Computed values

crystal; symmetry; system; theory; result
ErPrH₂Cl₄; P6̄m2; Zr_Er center; r²SCAN+rVV10 with HSE06 band edges; photoluminescence linewidth at 300 K for recombination of a valence-band hole with the defect in charge state 0 0.60 eV
Al₂TiW₅; P4̄m2; -; DFT-PBEsol; "frequency of the lowest Γ-point optical mode (negative values denote imaginary frequencies) 105.9 1/cm; phonon contribution to the basal-plane electrical resistivity at 300 K 84.54 μΩ cm; phonon contribution to the c-axis resistivity at 300 K 45.60 μΩ cm; electron-phonon coupling constant λ 0.495; average distance an electron travels between collisions at 300 K 3.690 nm"
LaZnAsN; R3m; -; DFT-r2SCAN; "unscreened free-carrier plasma energy ħω_p 3.27 eV; minimum unscreened plasma energy over polarizations 2.63 eV; first (lowest) plasmon energy 2.36 eV; width of the transparency window above the plasmon 0.00 eV; quasi-static Q_LSPR (−ε1/ε2) at 633 nm 0.28; solar absorptance of an opaque sample 60 %"
Ba₅SSe₄; Immm; +0.8% [010] uniaxial strain; DFT-PBEsol; "frequency of the lowest Γ-point optical mode (negative values denote imaginary frequencies) 49.09 1/cm; mean high-frequency relative permittivity 5.379; isotropically averaged refractive index n(λ → ∞) 2.319"